When hexagonal CsZnP (space group P-6m2, hexagonal) (-1.6% strain applied along the [1-100] axis) is calculated with r2SCAN0+SOC, the calculated min. direct gap is 2.307 eV, the energy relative to the unstrained structure is 2.158 meV/atom and the longitudinal stress in uniaxial tension (+) or compression (−) is -1.538 GPa. We ran PBE0 on monoclinic Ba2AlSiP (space group P21/m, monoclinic) and found that its calculated min. direct gap is 1.576 eV. When trigonal Hg3ZnS3Se (space group P3m1, trigonal) (using the Cd3ZnS3Se cell parameters) is calculated with M06-SX, the calculated min. direct gap is 0.694 eV. We ran DD-RSH-CAM on triclinic PtSCl2 (space group P-1, triclinic) ((100) in-plane biaxial strain of +2.4%, no out-of-plane cell relaxation) and found that its calculated min. direct gap is 3.721 eV. We ran vdW-DF-C09 on the (010) face of orthorhombic CdZn4Se3Te2 (space group Imm2, orthorhombic) (slab thickness = 8.4 Å) and found that its calculated min. direct gap is 1.407 eV. When monoclinic C10H4N2S2 (space group P21/c, monoclinic) ((010) in-plane biaxial strain of +3%, no out-of-plane cell relaxation) is calculated with rVV10, the calculated min. direct gap is 1.857 eV. We ran evGW0@r2SCAN on RbYIn2Cl6 (space group R3) and found that its calculated min. direct gap is 6.369 eV. When Li2ThN2 (space group P-3m1) is calculated with HSE06, the calculated min. direct gap is 3.445 eV, the isotropic shear modulus μ (Hill approximation) is 68.24 GPa, the VRH-averaged elastic modulus E is 173.1 GPa, the elastic tensor component C11 is 255.0 GPa, the elastic tensor component C12 is 82.25 GPa and the elastic tensor component C13 is 64.94 GPa. When InAl3N3P (space group Pm) (-2.25% biaxial strain in the (001) plane) is calculated with r2SCANh, the calculated min. direct gap is 0.656 eV. We ran HSE06 on Ca3CdO4 (space group Pmmm) and found that its calculated min. direct gap is 4.231 eV. When trigonal Ca3N2 (space group P-3m1, trigonal) (under biaxial strain of -2.4% in the (10-10) plane) is calculated with GW (G0W0@r2SCAN), the calculated min. direct gap is 3.010 eV. Measurements on unstrained Ca3N2 (α, anti-bixbyite, Ia-3) find a band gap of 1.55 eV. We ran BLYP on monoclinic NaScAs2O7 (space group C2, monoclinic) ((001) in-plane biaxial strain of +2%, no out-of-plane cell relaxation) and found that its calculated min. direct gap is 2.717 eV. We ran DD-PBE0 on CdZn2SeTe2 (space group P2) (+2.4% uniaxial strain along [010]) and found that its calculated min. direct gap is 0.839 eV. When cubic Be3ZnSe4 (space group P-43m, cubic) (under biaxial strain of +1.5% in the (110) plane) is calculated with M05-2X, the calculated min. direct gap is 5.609 eV. We ran HSE06+D3 on triclinic C16H11N3 (space group P-1, triclinic) (at 2 GPa) and found that its calculated min. direct gap is 2.418 eV. We ran HSEsol on orthorhombic La3TaO7 (space group Cmcm, orthorhombic) (using the Y3TaO7 cell parameters) and found that its calculated min. direct gap is 5.316 eV. When unstrained La3TaO7 (orthorhombic weberite, Cmcm) is measured, the band gap is 4.6 eV. When orthorhombic CaS3 (space group Aea2, orthorhombic) (using the SrS3 cell parameters) is calculated with DD-RSH-CAM, the calculated min. direct gap is 2.742 eV. We ran DD-PBE0 on InAlO3 (space group R3m) (+1.5% uniaxial strain along [11-20], other dimensions held) and found that its calculated min. direct gap is 4.689 eV. We ran DD-r2SCANH on rhombohedral AgSiAs (space group R3m, rhombohedral) and found that its calculated min. direct gap is 1.855 eV. We ran r2SCAN+rVV10 on CaSnCl4 (space group C2/m) and found that its calculated min. direct gap is 3.337 eV. When C14H4S12 (space group P-1) is calculated with evGW@r2SCAN, the calculated min. direct gap is 3.156 eV. When the (110) face of cubic CaYIr (space group F-43m, cubic) (slab thickness = 7.1 Å) is calculated with N12-SX (remark: doubtful: the gap is so narrow that the bands may be crossed or inverted), the calculated min. direct gap is 0.136 eV. We ran HSE06+D3 on monoclinic In2Ga4Te5Se (space group Cm, monoclinic) (under biaxial strain of +3% in the (010) plane) and found that its calculated min. direct gap is 1.605 eV, its energy relative to the unstrained structure is 6.514 meV/atom and its average in-plane stress (tensile positive) is 1.077 GPa. We ran DD-RSH-CAM on Ag4SiGeS6 (space group Cm) and found that its calculated min. direct gap is 2.579 eV.